Task: estimate the r2SCAN+D3(BJ) result for Sr2SiO4 (I4/mmm).
Answer: unit cell volume (Z = 2) 166.0 Å³

Task: estimate the r2SCAN+rVV10 result for SbAsO4 (P21/m).
Answer: unit cell volume 175.2 Å³ and number of formula units Z 2

Q: What does r2SCAN+rVV10 give for TlAgGeBr4 (P2_1/m)?
A: The unit cell volume (14 atoms) is 417.3 Å³.

Q: What does PET-OMAD-S (machine-learned potential) give for MgCd2Hg2S5 (C2/m)?
A: The unit cell volume (20 atoms) is 391.2 Å³.

Task: estimate the DFT-PBE result for wurtzite GaAs.
Answer: unit cell volume (4 atoms) 95.92 Å³

Q: What does PBE+U give for Li8Eu7Sn10 (Cmmm)?
A: The unit cell volume is 1356 Å³ and the number of formula units Z is 2.

Q: What does r2SCAN+rVV10 give for ErScIn6 (P4/mmm)?
A: The unit cell volume is 183.9 Å³ and the number of formula units Z is 1.

Q: What does DFT-r2SCAN give for BaPbBiTaO6 (Cm)?
A: The unit cell volume is 313.0 Å³, the number of formula units Z is 2 and the volume per atom is 15.65 Å³.

Task: estimate the r2SCAN+D4 result for Lu2S3 (R-3m).
Answer: unit cell volume (hexagonal axes, 15 atoms) 358.9 Å³ and volume per atom 23.93 Å³

Q: What does DFT-PBEsol give for Co4PdCu (P-6)?
A: The unit cell volume (Z = 1) is 68.06 Å³.

Q: What does r2SCAN+SOC give for Na2MgCd (P63/mmc)?
A: The unit cell volume (8 atoms) is 224.2 Å³.

Task: estimate the r2SCAN+rVV10 result for LuCu4 (I4/m).
Answer: unit cell volume 139.8 Å³ and number of formula units Z 2

Task: estimate the r2SCAN+D4 result for Nb3SI7 (C2/m).
Answer: unit cell volume 1550 Å³ and number of formula units Z 4

Task: estimate the DFT-r2SCAN result for Hf3AlB8 (P6/mmm).
Answer: unit cell volume (Z = 1) 114.7 Å³

Task: estimate the PET-OMAD-S (machine-learned potential) result for CsScO2 (P4/nmm).
Answer: unit cell volume (Z = 2) 151.2 Å³ and volume per atom 18.90 Å³

Task: estimate the DFT-PBEsol result for ullmannite-type IrSbSe.
Answer: unit cell volume 236.7 Å³ and number of formula units Z 4